Calculated properties

K1 Li1 Nb1 O6 Ta1 (R3, No. 146) | PBE | unit cell volume (hexagonal axes) 390.0 Å³ | number of formula units Z 3
oP10-CrB₄ | r2SCAN | unit cell volume (Z = 2) 73.15 Å³
Rh1 Sn2 Sr1 (Cmcm, No. 63) | r2SCAN | cell volume V (16 atoms) 412.2 Å³ | volume per atom 25.76 Å³
O6 Pb3 W1 (C2/m, No. 12) | r2SCAN | cell volume V (20 atoms) 310.3 Å³
K1 O10 V4 (Cmcm, No. 63) | PBE0 | unit cell volume (Z = 4) 804.0 Å³
Cl8 Hg2 K2 Pd1 (C2/m, No. 12) | r2SCAN | cell volume V (Z = 2) 701.1 Å³
Bi2 Fe1 O6 Ru1 (R3, No. 146) | PBE | volume of the unit cell (hexagonal axes, 30 atoms) 384.9 Å³
1T-NbS₂ (P3̄m1, No. 164) | HSE06+D3(BJ) | cell volume 53.24 Å³ | number of atoms in the cell 3